crystal, symmetry, method, highest polar LO phonon frequency [1/cm], measured
Ag2Cr2AsS6, No. 12, r2SCAN and PBEsol+U, 396, -
SiC (silicon carbide), No. 156, r²SCAN, 979, "SiC (cubic, F-43m): zone-centre LO phonon 975 cm⁻¹ (CVD material with residual strain, Raman spectroscopy)"
Na2PdC2, No. 164, r²SCAN, 525, -
MgV3O7, No. 62, r2SCAN+U and HSE06, 1081, -
Li2WO3(TeO3), No. 14, r²SCAN, 961, -
HoSF, No. 129, r²SCAN, 430, -
AgPt2Se3, No. 164, r²SCAN, 231, -
CdAlBiTe, No. 160, r2SCAN and r2SCAN+rVV10, 312, -
Ag2MgGeSe4, No. 82, r2SCAN and r2SCAN+rVV10, 306, -
ScNbSi2O8, No. 119, r²SCAN, 1115, -
Sr2RuH6, Fm-3m, r²SCAN, 1561, -
YCuTe2, No. 156, r2SCAN and r2SCAN+rVV10, 205, -
Li2BaMnV2O8, No. 147, r2SCAN+U and HSE06, 936, -
BaMnBiF, P4/nmm, r2SCAN+rVV10 and PBEsol+U, 310, -
Pt4SeS3, No. 115, r²SCAN, 460, -
Cs3Ga2F9, No. 194, r²SCAN, 573, -
MgGaAlO4, No. 91, r²SCAN, 808, -
Mg2ScNbO6, No. 146, r²SCAN, 791, -
Ca2Ru7O18, No. 2, PBEsol+U, 779, -
Zn2Sc2O5, R3m, r²SCAN, 779, -
K2NiF4-type Ca2SiO4, I4/mmm, r²SCAN, 835, -
Sr2GeO4 (strontium orthogermanate), No. 14, r²SCAN, 841, -
Ag2AlSbS4, No. 1, r²SCAN, 494, -
La2TeF4, No. 166, r²SCAN, 421, -